- bismuth iodate sulfate (Bi(IO3)(SO4)) in P21/c, monoclinic: a learned potential, harmonic, on a structure that the potential relaxed and DFT didn't MLIP ratio of the top to the bottom of the first phonon gap (1 if gapless) 1.11, vibrational zero-point energy calculated with a machine learning force field 79.7 meV per atom, S_vib (298 K, MLIP) 214 J/(mol K)
- BaLaSn intermetallic in I4/mmm, tetragonal: a learned potential, harmonic, on a structure that the potential relaxed and DFT didn't MLIP ratio of the top to the bottom of the first phonon gap (1 if gapless) 1, vibrational zero-point energy calculated with a machine learning force field 14.2 meV per atom, S_vib (298 K, MLIP) 154.8 J/(mol K)
- Ba2Cu2Se3 in P4212: PET-MAD, harmonic, on a structure that the potential relaxed and DFT didn't MLIP ratio of the top to the bottom of the first phonon gap (1 if gapless) 1, vibrational zero-point energy calculated with a machine learning force field 22.4 meV per atom, S_vib (298 K, MLIP) 299.6 J/(mol K)
- nickel beryllium germanide (Ni2Be5Ge) in R-3m, rhombohedral: a learned potential, harmonic, on a structure that the potential relaxed and DFT didn't MLIP ratio of the top to the bottom of the first phonon gap (1 if gapless) 1.07, vibrational zero-point energy calculated with a machine learning force field 60.6 meV per atom, S_vib (298 K, MLIP) 165.6 J/(mol K)